Sc2Pd3Zn4 [C2/m] by r2SCAN => hull distance 30 meV atom⁻¹, cohesive energy per atom 3.53 eV atom⁻¹, N(E_F) 0.29 per eV per atom, γ_band 6.21 mJ/(mol K²), ρ 7.96 g/cc
V3Al2C [P4132] by r2SCAN => cohesive energy per atom 5.27 eV atom⁻¹, N(E_F) 0.52 per eV per atom, γ_band 7.32 mJ/(mol K²), ρ 4.97 g/cc
CaMg2Ag3 [P4/mmm] by r2SCAN => hull distance 33 meV atom⁻¹, cohesive energy per atom 2.56 eV atom⁻¹, N(E_F) 0.38 per eV per atom, γ_band 5.40 mJ/(mol K²), ρ 5.61 g/cc
Ti4Mn [I4/m], double counting: fixed, bands: r2scan, kelvin: 600 by r2SCAN+DMFT at 600 K with a fixed double counting => magnetic-ion share of the DMFT DOS at the gap edge where that share is smaller (0 if gapless or if a wide band sets the gap) 0.00 %, electronic heat capacity coefficient by DMFT 14.0 mJ/(mol K²)